First-principles data

r2SCAN meta-GGA run on HfTaNiSi2 (C2/m) finished: elastic stiffness constant C46 = 14.2 GPa
DFT (PBEsol) run on AgCd2GaTe4 (Pmn2_1) finished: softest optical mode frequency at q = 0 (negative if unstable) = 27.63 cm⁻¹